According to DFT (PBEsol), PbVCs$_2$I$_6$ (space group Fm-3m, No. 225) has a cell volume V of 1662 Å³ and a number of formula units Z of 4.
According to PET-OMat-S (machine-learned potential), Pt$_6$GeSi$_2$ (space group P-62m, No. 189) has a cell volume V of 137.3 Å³ and a number of formula units Z of 1.
At the r2SCAN+rVV10 level, NaRbCsBP$_2$ (space group C2/m, No. 12) shows a cell volume V of 721.2 Å³ and a number of formula units Z of 4.
According to DFT (PBEsol), Hg4Te3S (space group P-43m) has a cell volume V of 257.6 Å³ and a number of formula units Z of 1.
At the optB86b-vdW level, Al$_{16}$GaAs$_{15}$S$_{48}$ (space group Cm, No. 8) shows a cell volume V (160 atoms) of 3470 Å³ and a volume per atom of 21.69 Å³.
At the DFT (PBEsol) level, FeIr3 (space group R-3m) shows a cell volume V (hexagonal axes) of 157.9 Å³ and a number of formula units Z of 3.
At the PET-OMAD-S+D3(BJ) (machine-learned potential) level, HfNH (space group F-43m, No. 216) shows a cell volume V (Z = 4) of 116.6 Å³.
According to r2SCAN meta-GGA, ScY2Ga2N5 (space group R3m) has a cell volume V (hexagonal axes, 30 atoms) of 439.6 Å³.
According to r2SCAN meta-GGA, La$_3$S$_5$ (space group P6$_3$/mcm, No. 193) has a cell volume V (Z = 2) of 383.5 Å³.
According to PET-OMat-S+D3(BJ) (machine-learned potential), BP (space group R-3m, No. 166) has a cell volume V (hexagonal axes) of 137.5 Å³ and a number of formula units Z of 6.
According to r2SCAN meta-GGA, VZn$_{35}$O$_{36}$ (space group P3m1, No. 156) has a cell volume V of 854.6 Å³, a number of atoms in the cell of 72 and a volume per atom of 11.87 Å³.
At the DFT-LDA level, AlO (space group F-43m, No. 216) shows a cell volume V of 88.00 Å³ and a number of formula units Z of 4.
At the r2SCAN meta-GGA level, Ru$_2$TaTi$_3$ (space group P4/mmm, No. 123) shows a cell volume V (6 atoms) of 92.40 Å³.
At the revPBE level, HgO (space group P63mc) shows a cell volume V (Z = 2) of 74.99 Å³.
At the PBE+D3(BJ) level, Mo$_3$S$_4$Te$_2$ (space group Cm, No. 8) shows a cell volume V of 348.8 Å³, a number of atoms in the cell of 18 and a volume per atom of 19.38 Å³.
At the MACE-MPA-0 (machine-learned potential) level, rock-salt ScSb (space group Fm-3m) shows a cell volume V (8 atoms) of 204.5 Å³.
At the DFT (PBEsol) level, GeSi$_9$ (space group I-4, No. 82) shows a cell volume V (20 atoms) of 405.3 Å³ and a volume per atom of 20.26 Å³.
According to DFT (PBE), SnPb$_4$S$_5$ (space group I4/mmm, No. 139) has a cell volume V of 533.8 Å³ and a number of formula units Z of 2.
At the HSE06 hybrid DFT level, InAgMg$_5$ (space group P4/mmm, No. 123) shows a cell volume V (Z = 1) of 155.8 Å³ and a volume per atom of 22.26 Å³.
At the SevenNet-0 (machine-learned potential) level, Rb$_2$SeCl$_3$I$_3$ (space group R3m, No. 160) (remark: doubtful: it relaxed to a cell whose proportions differ from the given one's by over 8%) shows a cell volume V (hexagonal axes, Z = 3) of 1014 Å³ and a volume per atom of 37.55 Å³.
According to SevenNet-l3i5 (machine-learned potential), Y$_4$CGe$_2$ (space group I4/mmm, No. 139) has a cell volume V of 335.7 Å³ and a number of formula units Z of 2.
According to PET-OMat-S (machine-learned potential), GeSiO$_4$ (space group P2$_1$, No. 4) has a cell volume V of 193.8 Å³ and a number of formula units Z of 2.
At the r2SCAN meta-GGA level, ZnCoSc$_4$ (space group C2/c, No. 15) shows a cell volume V of 486.2 Å³, a number of formula units Z of 4 and a volume per atom of 20.26 Å³.
At the DFT-LDA level, AlInSb$_2$ (space group P3m1, No. 156) shows a cell volume V (8 atoms) of 247.8 Å³ and a volume per atom of 30.97 Å³.